DFT results

LiMn2SnN (space group P4/mmm)
functional: PBE
unit cell volume: 63.05 Å³
number of atoms in the cell: 5

thallium gallium diselenide (space group I4/mcm, no. 140)
functional: PBEsol
unit-cell volume (Z = 4): 404.2 Å³

AuLiSb (space group F-43m, no. 216)
functional: r2SCAN
cell volume V: 253.9 Å³
number of formula units Z: 4
volume per atom: 21.16 Å³

Ag2GaAlSe4 (space group I-42m)
functional: rMS-RPBEl
cell volume: 404.6 Å³
number of formula units Z: 2

indium vanadate (space group Cmcm, no. 63)
functional: PET-OMAD-S (machine-learned potential)
unit cell volume (Z = 4): 326.8 Å³
volume per atom: 13.62 Å³

Ni3O16Th9 (space group P-3m1, no. 164)
functional: r2SCAN
cell volume (Z = 1): 417.5 Å³
volume per atom: 14.91 Å³

yttrium tantalate (space group C2/m, no. 12)
functional: MACE-MPA-0+D3(BJ) (machine-learned potential)
cell volume V: 370.9 Å³
number of formula units Z: 4

RbNa2Zn3As3 (space group P63/mmc)
functional: r2SCAN
unit cell volume: 427.7 Å³
number of atoms in the cell: 18
volume per atom: 23.76 Å³